crystal	functional	remark	rigid work of separation [J m⁻²]	interlayer distance [Å]	work function Φ of the contact [eV]	shift of the vacuum level caused by the 2D overlayer [eV]
Pd (111)/monolayer WS2 junction	r2SCAN+rVV10	-	1.249	2.296	5.337	-0.471
Cu (111)/monolayer PdSe2 junction	r2SCAN+rVV10	the sheet didn't stay whole	1.892	2.111	4.949	0.076